Calculated properties

SrCaSi (Pnma), substitutional P impurity at the Si site, in the growth regime where the defect forms most readily by r2SCAN with HSE06 band edges (remark: further charges may be stable) => defect formation energy of the +1 charge state for E_F at the valence band edge -0.53 eV, defect formation energy of the 0 charge state for E_F at the valence band edge 0.32 eV
Te2SeO7 (Pmn21), holes by HSE06 + SOC => S at carrier concentration 1e+18 cm⁻³ and T = 300 K 575 μV K⁻¹, S at carrier concentration 1e+19 cm⁻³ and T = 300 K 378 μV K⁻¹, S at carrier concentration 1e+20 cm⁻³ and T = 300 K 190 μV K⁻¹, S at carrier concentration 1e+21 cm⁻³ and T = 300 K 52 μV K⁻¹
CdSiAsP (Cc), substitutional O impurity at the P site, in the growth regime where the defect forms most readily by r2SCAN with HSE06 band edges => midgap formation energy 2.22 eV
Aurivillius-phase SrBi2Ta2O9 (Cmc21), V on Ta's site by r2SCAN with HSE06 band edges (remark: further charges may be stable) => (2+/0) thermodynamic transition level above the valence band edge 0.89 eV, (2+/0) thermodynamic transition level below the conduction band edge 2.86 eV, (0/-) thermodynamic transition level above the valence band edge 2.39 eV, (0/-) thermodynamic transition level below the conduction band edge 1.36 eV, (-/2-) thermodynamic transition level above the valence band edge 3.18 eV, (-/2-) thermodynamic transition level below the conduction band edge 0.57 eV
Ba3Al4O9 (P-1), missing O atom, Wyckoff position 2i (0.04, 0.79, 0.37), at the chemical potential limit that most favours the defect by r2SCAN with HSE06 band edges (remark: further charges may be stable) => defect formation energy of the +2 charge state for E_F at the valence band edge -6.18 eV, defect formation energy of the +1 charge state for E_F at the valence band edge -2.88 eV, defect formation energy of the 0 charge state for E_F at the valence band edge 0.75 eV
Ba3La2Cr2Ti3O15 (Cmmm) by r2SCAN+U => single-crystal elastic constant C44 115 GPa, single-crystal elastic constant C55 121 GPa, single-crystal elastic constant C66 110 GPa
ZrN(100) [Fm-3m] deposited on BaTiO3(100) [Amm2] by r2SCAN+rVV10 (remark: this method failed a lab check: work of separation) => work of separation 1.97 J/m²
MoNi3 (P63/mmc) by MACE-MPA-0 (machine-learned potential) => lowest ω_opt(Γ) (< 0 if imaginary) 95.42 cm^-1
BaSrTiO4 (I4mm), holes by HSE06 + SOC => S at carrier concentration 1e+18 cm⁻³ and T = 900 K 848 μV K⁻¹, S at carrier concentration 1e+19 cm⁻³ and T = 900 K 649 μV K⁻¹, S at carrier concentration 1e+20 cm⁻³ and T = 900 K 451 μV K⁻¹, S at carrier concentration 1e+21 cm⁻³ and T = 900 K 256 μV K⁻¹
Cu2SO3 (P21/c), (010) plane strained biaxially by +1.6%, remaining dimensions unchanged by r2SCAN => median photon energy of the optical transitions 6.267 eV, energy difference ΔE with respect to the unstrained lattice 2.408 meV/atom, mean in-plane normal stress in the tension-positive convention 2.580 GPa
C14H16N2O8Zn (P-1), (110) surface plane, 2 H (out of 3 H) termination above H, from the bulk band edges by r2SCAN+rVV10 => surface ionisation energy 5.9 eV
gamma-GeSe (P63mc), electrons by r2SCAN + SOC (remark: The undoped crystal's own electrons and holes change the coefficient by 10 μV/K or more up to 10¹⁹ per cm³ at 300 K, up to 10²⁰ at 600 K and up to 10²⁰ at 900 K, and the second set's often at heavier doping and lower temperature too. Those values hang on the gap, and on giving electrons and holes the same relaxation time. r2SCAN usually makes a gap too narrow. HSE06 gives these bands a gap of 0.21 eV) => S at carrier concentration 1e+18 cm⁻³ and T = 300 K -158 μV K⁻¹, S at carrier concentration 1e+19 cm⁻³ and T = 300 K -262 μV K⁻¹, S at carrier concentration 1e+20 cm⁻³ and T = 300 K -142 μV K⁻¹, S at carrier concentration 1e+21 cm⁻³ and T = 300 K -47 μV K⁻¹